[r2SCAN+rVV10] orthorhombic Ba2MnGaTe5 (#36): volume of the unit cell = 1225 Å³, number of formula units Z = 4, volume per atom = 34.02 Å³
[DFT-r2SCAN] NiInCr4Se8 (F-43m): volume of the unit cell = 1190 Å³, number of formula units Z = 4
[DFT-r2SCAN] tetragonal Y4RuZn3 (#123): volume of the unit cell = 175.0 Å³, number of atoms in the cell = 8
[DFT-r2SCAN] rhombohedral Sc3Pd4 (#148): volume of the unit cell (hexagonal axes, Z = 6) = 731.6 Å³, volume per atom = 17.42 Å³
[DFT-HSE06] CaZn2Ga (R-3m): volume of the unit cell (hexagonal axes, Z = 3) = 258.5 Å³
[optB88-vdW] half-Heusler HfCoSb (F-43m): volume of the unit cell = 222.5 Å³, number of atoms in the cell = 12
[DFT-r2SCAN] monoclinic Ca2Rh2Sb (#15): volume of the unit cell = 438.2 Å³, number of formula units Z = 4
[DFT-PBEsol] GaAl3P3Sb (Cm): volume of the unit cell = 357.3 Å³, number of formula units Z = 2
[vdW-DF2] Hg3ZnS2Te2 (P3m1): volume of the unit cell = 262.2 Å³, number of formula units Z = 1
[DFT-r2SCAN] Mn2Co4SnGe (R-3m): volume of the unit cell (hexagonal axes) = 295.9 Å³, number of formula units Z = 3
[DFT-HSE06] Ruddlesden–Popper Sr3Fe2O5F2: volume of the unit cell = 323.3 Å³, number of formula units Z = 2
[DFT-PBEsol] Y3GaN4 (Pm-3m): volume of the unit cell = 107.9 Å³, number of formula units Z = 1, volume per atom = 13.49 Å³
[DFT-r2SCAN] triclinic Hg7O6Cl2 (#2): volume of the unit cell (15 atoms) = 289.1 Å³
[B3LYP] YBCO (Ba2YCu3O7): volume of the unit cell (13 atoms) = 180.7 Å³, volume per atom = 13.90 Å³
[DFT-r2SCAN] triclinic AuCu2GaS4 (#1): volume of the unit cell (Z = 2) = 305.4 Å³, volume per atom = 19.09 Å³
[r2SCAN+rVV10] RbCuCdI6 (P2): volume of the unit cell = 375.6 Å³, number of atoms in the cell = 9, volume per atom = 41.73 Å³
[DFT-r2SCAN] orthorhombic La3ON2 (#71): volume of the unit cell = 216.7 Å³, number of formula units Z = 2
[r2SCAN+SOC] V3PdAu (Fmm2): volume of the unit cell (20 atoms) = 286.3 Å³
[MACE-MPA-0 (machine-learned potential)] 8H-carborundum: volume of the unit cell = 169.0 Å³, number of atoms in the cell = 16
[DFT-r2SCAN] monoclinic Tl2CO3·H2O (#8): volume of the unit cell = 265.0 Å³, number of atoms in the cell = 18
[optPBE-vdW] hexagonal BaSrAg8Zn2 (#187): volume of the unit cell = 270.2 Å³, number of formula units Z = 1
[r2SCAN+rVV10] Cs4RbAgBi2 (R-3m): volume of the unit cell (hexagonal axes) = 1109 Å³, number of atoms in the cell = 24
[DFT-r2SCAN] dolomite-type SrSn(BO3)2 (#148): volume of the unit cell (hexagonal axes) = 357.6 Å³, number of atoms in the cell = 30
[DFT-PBE] tetragonal Nb3TaCo12 (#123): volume of the unit cell (16 atoms) = 191.4 Å³, volume per atom = 11.96 Å³